Compound	Symmetry	Case	Functional	Median free path (heat carriers) [nm]	Median speed (heat carriers) [km/s]	Median lifetime (heat carriers) [ps]
HgZnS₂	Cm	at T = 300 K	r²SCAN	10	1.8	5.9